Computed values

Compound, Symmetry, System, Method, Remark, Result, experiment
Ga2SbP, P-4m2, at 600 K, r2SCAN+rVV10, -, κ_lat (a axis) 13 W/mK; LTC along the b-axis 13 W/mK; κ_lat (c axis) 10 W/mK, -
orthorhombic AsCrSe3, "Pnma, orthorhombic", at 600 K, r2SCAN+rVV10, -, κ_lat (a axis) 0.78 W/mK; LTC along the b-axis 3.3 W/mK; κ_lat (c axis) 0.48 W/mK, -
monoclinic BaBiBO4 (barium bismuth oxyborate), "P21/m, monoclinic", at 300 K, r²SCAN, -, κ_lat (a axis) 1.2 W/mK; LTC along the b-axis 3.6 W/mK; κ_lat (c axis) 2.4 W/mK, -
ZnCo3O7, R-3, at 600 K, r2SCAN+U, -, κ_lat (a axis) 13 W/mK; LTC along the b-axis 13 W/mK; κ_lat (c axis) 3.4 W/mK, -
cubic InRh5S8, "F-43m, cubic", at 300 K, r²SCAN, -, "κL 4.1 W/mK; lattice thermal conductivity κ_pure of isotopically pure material 4.1 W/mK; lattice thermal conductivity at a grain size of 100 nm 2.9 W/mK; lattice thermal diffusivity αL 2.0 mm²/s; isochoric heat capacity per unit volume 2.03 MJ/(m³ K); anharmonic linewidth/frequency (heat-capacity-weighted, %) 0.99", -
tetragonal CrCuO6Te, "P42nm, tetragonal", at 300 K, r²SCAN, -, κ_lat (a axis) 12 W/mK; LTC along the b-axis 12 W/mK; κ_lat (c axis) 14 W/mK, -
tetragonal GaMgO4V, "P4122, tetragonal", at 300 K, r2SCAN+U, -, κ_lat (a axis) 32 W/mK; LTC along the b-axis 32 W/mK; κ_lat (c axis) 31 W/mK, -
monoclinic Bi8K2Se13, "C2/m, monoclinic", at 300 K, r2SCAN+rVV10, -, "κL 0.99 W/mK; lattice thermal conductivity κ_pure of isotopically pure material 0.99 W/mK; lattice thermal conductivity at a grain size of 100 nm 0.78 W/mK; lattice thermal diffusivity αL 0.73 mm²/s; isochoric heat capacity per unit volume 1.35 MJ/(m³ K); anharmonic linewidth/frequency (heat-capacity-weighted, %) 4.5", "Bi8K2Se13 (β, P21/m): thermal conductivity = 1.28 W/(m K) (298 K, total, undoped n-type)"
18H-SiC, P3m1, at 600 K, r²SCAN, -, "κL 150 W/mK; lattice thermal conductivity κ_pure of isotopically pure material 150 W/mK; lattice thermal conductivity at a grain size of 100 nm 61 W/mK; lattice thermal diffusivity αL 44 mm²/s; isochoric heat capacity per unit volume 3.33 MJ/(m³ K); anharmonic linewidth/frequency (heat-capacity-weighted, %) 0.37", -
tetragonal CrMgSe2, "P4/mmm, tetragonal", at 300 K, r²SCAN, "metallic, and in good metals electrons carry most of the heat; the lattice part leaves out scattering by electrons, so may be too high", "κL 7.1 W/mK; lattice thermal conductivity κ_pure of isotopically pure material 7.4 W/mK; lattice thermal conductivity at a grain size of 100 nm 4.5 W/mK; lattice thermal diffusivity αL 3.6 mm²/s; isochoric heat capacity per unit volume 2.00 MJ/(m³ K); anharmonic linewidth/frequency (heat-capacity-weighted, %) 2.1", -
LaYGa2O6, Pmc21, at 300 K, r²SCAN, -, κ_lat (a axis) 4.8 W/mK; LTC along the b-axis 5.2 W/mK; κ_lat (c axis) 4.7 W/mK, -
rhombohedral Mn3O8Pd, "R-3m, rhombohedral", at 300 K, r2SCAN+U+rVV10, -, "κL 85 W/mK; lattice thermal conductivity κ_pure of isotopically pure material 88 W/mK; lattice thermal conductivity at a grain size of 100 nm 37 W/mK; lattice thermal diffusivity αL 32 mm²/s; isochoric heat capacity per unit volume 2.67 MJ/(m³ K); anharmonic linewidth/frequency (heat-capacity-weighted, %) 0.31", -
AgIn5Se4S4, P-42m, at 300 K, r2SCAN+rVV10, -, "κL 1.8 W/mK; lattice thermal conductivity κ_pure of isotopically pure material 1.8 W/mK; lattice thermal conductivity at a grain size of 100 nm 1.2 W/mK; lattice thermal diffusivity αL 1.2 mm²/s; isochoric heat capacity per unit volume 1.45 MJ/(m³ K); anharmonic linewidth/frequency (heat-capacity-weighted, %) 2.1", -
monoclinic KO2Sb, "C2/c, monoclinic", at 300 K, r²SCAN, -, "κL 2.0 W/mK; lattice thermal conductivity κ_pure of isotopically pure material 2.0 W/mK; lattice thermal conductivity at a grain size of 100 nm 1.5 W/mK; lattice thermal diffusivity αL 1.1 mm²/s; isochoric heat capacity per unit volume 1.86 MJ/(m³ K); anharmonic linewidth/frequency (heat-capacity-weighted, %) 4.8", -
triclinic Sr2V2O7 (distrontium divanadate), "P-1, triclinic", at 300 K, r²SCAN, -, κ_lat (a axis) 2.1 W/mK; LTC along the b-axis 1.6 W/mK; κ_lat (c axis) 1.6 W/mK, -
hexagonal ordered W0.75Mo0.25S2, "P-6m2, hexagonal", at 300 K, r2SCAN+rVV10, -, "κL 120 W/mK; lattice thermal conductivity κ_pure of isotopically pure material 160 W/mK; lattice thermal conductivity at a grain size of 100 nm 30 W/mK; lattice thermal diffusivity αL 64 mm²/s; isochoric heat capacity per unit volume 1.93 MJ/(m³ K); anharmonic linewidth/frequency (heat-capacity-weighted, %) 0.14", -
AuCrSnSe3, Cmcm, at 300 K, r²SCAN, "metallic, and in good metals electrons carry most of the heat; the lattice part leaves out scattering by electrons, so may be too high", κ_lat (a axis) 3.0 W/mK; LTC along the b-axis 0.95 W/mK; κ_lat (c axis) 2.1 W/mK, -
monoclinic LaP3Si, "P21/c, monoclinic", at 300 K, r²SCAN, -, κ_lat (a axis) 4.8 W/mK; LTC along the b-axis 3.5 W/mK; κ_lat (c axis) 4.2 W/mK, -
trigonal F6Ni2Pd, "P-31m, trigonal", at 300 K, r2SCAN+U, -, "κL 9.9 W/mK; lattice thermal conductivity κ_pure of isotopically pure material 10 W/mK; lattice thermal conductivity at a grain size of 100 nm 6.4 W/mK; lattice thermal diffusivity αL 3.4 mm²/s; isochoric heat capacity per unit volume 2.94 MJ/(m³ K); anharmonic linewidth/frequency (heat-capacity-weighted, %) 1.4", -
rhombohedral Al4CdSSb4, "R3m, rhombohedral", at 600 K, r2SCAN+rVV10, -, "κL 5.3 W/mK; lattice thermal conductivity κ_pure of isotopically pure material 5.4 W/mK; lattice thermal conductivity at a grain size of 100 nm 3.3 W/mK; lattice thermal diffusivity αL 3.7 mm²/s; isochoric heat capacity per unit volume 1.43 MJ/(m³ K); anharmonic linewidth/frequency (heat-capacity-weighted, %) 1.9", -
PtGeSeS2, C2/m, at 600 K, r2SCAN+rVV10, -, κ_lat (a axis) 0.92 W/mK; LTC along the b-axis 20 W/mK; κ_lat (c axis) 0.80 W/mK, -
orthorhombic BaLa2S4, "Pnma, orthorhombic", at 600 K, r2SCAN+rVV10, -, "κL 1.1 W/mK; lattice thermal conductivity κ_pure of isotopically pure material 1.1 W/mK; lattice thermal conductivity at a grain size of 100 nm 0.92 W/mK; lattice thermal diffusivity αL 0.73 mm²/s; isochoric heat capacity per unit volume 1.47 MJ/(m³ K); anharmonic linewidth/frequency (heat-capacity-weighted, %) 4.7", -
SrAu2S2, I41/amd, at 300 K, r2SCAN+rVV10, -, "κL 1.9 W/mK; lattice thermal conductivity κ_pure of isotopically pure material 1.9 W/mK; lattice thermal conductivity at a grain size of 100 nm 1.5 W/mK; lattice thermal diffusivity αL 1.2 mm²/s; isochoric heat capacity per unit volume 1.63 MJ/(m³ K); anharmonic linewidth/frequency (heat-capacity-weighted, %) 2.4", -
orthorhombic AgCuO4V, "Pnma, orthorhombic", at 300 K, r²SCAN, -, κ_lat (a axis) 1.7 W/mK; LTC along the b-axis 1.9 W/mK; κ_lat (c axis) 1.4 W/mK, -